Calculated properties

With r²SCAN, we obtain for Sr4MgPd (C2/c) a density of states at the Fermi level of 0.80 per eV per atom.
Calculations on Rh2AlSi (Cmcm) with r²SCAN yield a minimum rhodium–silicon bond distance d_min of 2.38 angstrom and a minimum rhodium–aluminum bond distance d_min of 2.64 angstrom.
With r²SCAN, we obtain for LiLa2CuO2S2 (P-4m2) a frequency of the lowest Γ-point optical mode (negative values denote imaginary frequencies) of 69.91 cm^-1, an average high-frequency dielectric constant of 5.769, a directionally averaged long-wavelength refractive index of 2.402 and an optical birefringence (extraordinary minus ordinary) of -0.114.
With HSE06, we obtain for CaTc2F11 (I4/mcm) a computed bandgap of 0.61 eV.
With r²SCAN with HSE06 band edges, we obtain for the point defect V_S in Y4N2S3 (Pnnm) (4g position, fractional coordinates 0.3, 0.8, 0, growth environment where the defect forms most readily) (remark: further charges may be stable) a formation energy ΔE_f with the Fermi level at the center of the bandgap of 0.23 eV.
Calculations on Mo2MnB2 (Immm) with r²SCAN yield a minimum B–B interatomic distance of 1.81 angstrom, a minimum manganese–boron bond distance d_min of 2.15 angstrom and a minimum molybdenum–boron bond distance d_min of 2.32 angstrom.
With r²SCAN, we obtain for Mg2FeRh4Ge (P4/mmm) a saturation magnetization of 0.48 T and a spin polarisation at the Fermi level of -21 %.
With r²SCAN, we obtain for LaPt4Zn2Al (R-3m) a DOS(E_F) (with SOC) of 0.45 per eV per atom and a cohesive energy per atom with spin-orbit coupling (SOC) of 4.74 eV/atom.
With vdW-DF2, we obtain for a sheet of TlCrO2Cl2 (Pmm2) (N = 2 layers) a cleavage energy of 0.22 J/m^2.
Calculations on TlRbLi2TeSe (Pmm2) (superlattice with a 3 + 3 repeat) with r²SCAN yield a direction-averaged hole mass m_h (harmonic mean) of 0.557 m0.
Calculations on Sc4Sn2N (I4/mmm) with r²SCAN yield a DOS(E_F) (with SOC) of 0.75 per eV per atom.
With r²SCAN, we obtain for the (103) surface plane of Fe2Pt3Al (P4/mmm) a surface energy of 1.63 J/m^2.
With r²SCAN, we obtain for Mn7Pd9 (I4/mmm) a modulus of elasticity in shear of 67.3 GPa, a modulus of elasticity of 175 GPa, a ν of 0.30, a density of 9.43 g/cm3, a bulk modulus of 145 GPa and a universal anisotropic index of 0.96.
With HSE06, we obtain for the point defect Sr_Ag in AgBiF4 (P4/mmm) a charge-state transition level (1+/0) referenced to the VBM of 3.81 eV and a charge-state transition level (1+/0) under the CBM of 0.00 eV.
Calculations on Ga(SO4)F (C2/c) (calculated at 300 K) with r²SCAN yield an a-axis lattice thermal conductivity of 6.7 W/m·K, a lattice contribution to the b-axis thermal conductivity of 2.7 W/m·K and a lattice thermal conductivity κ_l in the c direction of 5.5 W/m·K.
With r²SCAN, we obtain for HfZr3SiO10 (R3m) (fixed HfZr3TiO10 cell) a computed E_g (direct) of 2.986 eV.
With HSE06 + spin-orbit coupling, we obtain for the junction between SiGe (Ge fraction 0.71875) and SiGe (Ge fraction 0.59375) grown on Si0.5Ge0.5(001) a conduction-band offset (second layer minus the first layer) of -0.0458 eV, a valence-band offset (first layer minus the second layer) of 0.131 eV, a computed band gap E_g of the first layer of 0.870 eV and a computed band gap E_g of the second layer of 0.955 eV.
With r²SCAN, we obtain for Li2U3V2O15 (I4_1/amd) a minimum vanadium–oxygen bond distance d_min of 1.70 angstrom, a minimum uranium–oxygen bond distance d_min of 1.80 angstrom and a minimum lithium–oxygen bond distance d_min of 1.88 angstrom.
With r²SCAN, we obtain for Ag3AuZn3 (Cmmm) an Ag 4d partial density of states at the Fermi level per eV per Ag atom of 0.035, an Au 5d partial density of states at the Fermi level per eV per Au atom of 0.054 and a Zn 3d partial density of states at the Fermi level per eV per Zn atom of 0.005.
With r²SCAN, we obtain for Sr3Mg3Ga8 (Immm) a resistivity–mean free path product along the worst axis of 38.3 ×10⁻¹⁶ Ω m².
Calculations on La5Ag2Sn (I4/mcm) with r²SCAN yield a saturation magnetization of 0.053 T and a spin polarisation at the Fermi level of -2 %.
Calculations on K3SbTe3 (P2_13) with HSE06 yield a computed bandgap of 2.39 eV.
Calculations on Ti2(PO4)2(SO4) (Cc) with r²SCAN yield a sulfur electric field gradient (V_zz) of -1.34 ×10²¹ V/m², a η of the EFG at S of 0.55, a size of the S NMR quadrupolar coupling C_Q of 2.24 MHz and a highest zero-field quadrupole resonance frequency of the S nuclei of 1.18 MHz.
Calculations on Ag2Ni3F8 (C2/m) with HSE06 yield a clamped-ion dielectric permittivity ε(∞) of 2.43, a refraction index of 1.56, a refractive index anisotropy (Δn) of 0.013, a reflectivity below the band gap of 0.048 and an α_e of 13.6 Å³ per formula unit.